DFT results

r²SCAN+rVV10 gives InAc4Te3 in Pm-3m, No. 221 a volume of the unit cell of 302.9 Å³ and a number of atoms in the cell of 8.
rigid-ion Morse (force field) predicts that GeTiO4 in P6_3, No. 173 (remark: doubtful) has a volume of the unit cell of 264.2 Å³, a number of atoms in the cell of 12 and a volume per atom of 22.02 Å³.
PBE+U gives V2NaO4 in C2/c, No. 15 a unit cell volume (28 atoms) of 346.9 Å³ and a volume per atom of 12.39 Å³.
MACE-MPA-0 (machine-learned potential) predicts that Hf3Sn3N8 in R-3m has a unit cell volume (hexagonal axes) of 567.6 Å³ and a number of formula units Z of 3.